DFT results

| Compound | Case | Functional | Remark | Result |
|---|---|---|---|---|
| amorphous SrTiO3 | Eu on Sr's site, mean over sites, Fermi level at the valence band's top, against distorted bcc Eu and fcc Sr | r²SCAN | the same calculation in HSE06 failed its lab check; a learned potential made the glass | formation energy (charge +1) -1.87 eV; formation energy (charge 0) 0.00 eV; formation energy (charge -1) 3.42 eV |
| amorphous HfAl2O5 | interstitial Co, mean over sites, Fermi level at the valence band's top, against fcc Co | r²SCAN | the same calculation in HSE06 failed its lab check; a learned potential made the glass | formation energy (charge +4) -2.81 eV; formation energy (charge +3) -3.37 eV; formation energy (charge +2) -2.75 eV; formation energy (charge +1) -0.39 eV; formation energy (charge 0) 3.12 eV |
| non-crystalline Y2O3 | yttrium-site silicon, mean across sites, Fermi energy at the valence band edge, with elemental silicon and hcp yttrium as reference phases | r²SCAN | the same calculation in HSE06 failed its lab check; a learned potential made the glass | formation energy (charge +1) 0.09 eV; formation energy (charge 0) 3.77 eV; formation energy (charge -1) 6.99 eV |
| amorphous Ta2O5 | interstitial O, mean over sites, Fermi level at the valence band's top, against O2 molecules | r²SCAN | the same calculation in HSE06 failed its lab check; a learned potential made the glass | formation energy (charge +1) -0.06 eV; formation energy (charge 0) 0.96 eV; formation energy (charge -1) 2.45 eV; formation energy (charge -2) 3.36 eV |